Computed values

gamma-Sn$_3$N$_4$, native tin interstitial (Sn$_\text{i}$); r2SCAN with HSE06 band edges (remark: further charges may be stable); (+3/+4) level relative to the valence band maximum: 1.51 eV; (+3/+4) level's depth below the conduction band minimum: 0.12 eV; (+2/+3) level relative to the valence band maximum: 1.57 eV; (+2/+3) level's depth below the conduction band minimum: 0.07 eV; (+1/+2) level relative to the valence band maximum: 1.60 eV; (+1/+2) level's depth below the conduction band minimum: 0.03 eV
CuAu4Zn2Sn in R-3m; r2SCAN; spectral extent of optical hyperbolicity: 0.00 eV; average interband contribution to Im(ε) in the 800–2500 nm range: 55
LiCuCO3 in P21/c, Zn on Cu's site, in the growth that favours it most; r2SCAN with HSE06 band edges; midgap formation energy: 2.29 eV
Nb$_5$TaC$_6$ in C2/m, No. 12; r2SCAN; bulk modulus K: 316 GPa
CuLaAs$_2$ in I4/mmm, No. 139; r2SCAN; mean Bader charge on lanthanum atoms: 1.60 e; mean Bader charge on copper atoms: 0.13 e; mean Bader charge on arsenic atoms: -0.86 e
SnRhNb$_{14}$ in Cmmm, No. 65; r2SCAN; volume: 17.9 Å³/atom
W$_2$La$_2$O$_9$ in P$\bar{1}$, No. 2, fluorine substituting for oxygen (F$_\text{O}$), site 2i at 0.23 0.82 0.09; r2SCAN with HSE06 band edges (remark: further charges may be stable); (0/+1) level relative to the valence band maximum: 3.57 eV; (0/+1) level's depth below the conduction band minimum: 0.91 eV
In$_2$Pd$_3$Sr in P6/mmm, No. 191; r2SCAN; density of states at the Fermi level: 0.22 per eV per atom